Computed values

* RhPrGe3 in I4mm: r²SCAN electronic density of states at the Fermi level N(EF) 0.29 per eV per atom
* Ni5Al6 in P-3m1: r²SCAN mass density 5.47 g/cm3, decomposition energy (negative if stable) 18 meV per atom, cohesive energy per atom 4.72 eV per atom, DOS(EF) 0.41 per eV per atom
* PbSrSeO6 in P312: TASK harmonic mean of the directional hole effective masses 5.062 m_e
* CsLiCd3O4 in Cm: PBEsol computed E_gap 0.97 eV